Calculated properties

compound & space group & system & theory & result \\
\hline
Al4PSb3 & R3m & - & DFT-PBEsol & lowest optical phonon frequency at Γ (imaginary shown as negative) 42.24 cm^-1 \\
Ba3Sb2O8 & R-3m & +2.4% biaxial strain in the (0001) plane, other dimensions held & PET-OMat-S (machine-learned potential) & lowest optical phonon frequency at Γ (imaginary shown as negative) -74.34 cm^-1 \\
La2AgGa3 & Cm & - & DFT-PBEsol & lowest optical phonon frequency at Γ (imaginary shown as negative) 61.04 cm^-1; total EPC strength λ 0.308; mean free path of electrons at 300 K 6.997 nm \\
S4 Te1 Zn5 & I-4, no. 82 & - & DFT-PBEsol & lowest optical phonon frequency at Γ (imaginary shown as negative) 80.12 cm^-1 \\
CoCuAl2 & Imm2 & - & hybrid DFT (HSE06) & lowest optical phonon frequency at Γ (imaginary shown as negative) 153.7 cm^-1 \\
Mg1 Pd3 Sc2 & P4/mmm, no. 123 & +1.2% uniaxial strain along [110] & DFT (r2SCAN) & lowest optical phonon frequency at Γ (imaginary shown as negative) 79.00 cm^-1 \\
S8 Ti1 Zr3 & R-3m, no. 166 & at 4 GPa & r2SCAN+D3(BJ) & lowest optical phonon frequency at Γ (imaginary shown as negative) 52.18 cm^-1 \\
Ba3SeTe2 & Immm & - & DFT (r2SCAN) & lowest optical phonon frequency at Γ (imaginary shown as negative) 58.56 cm^-1 \\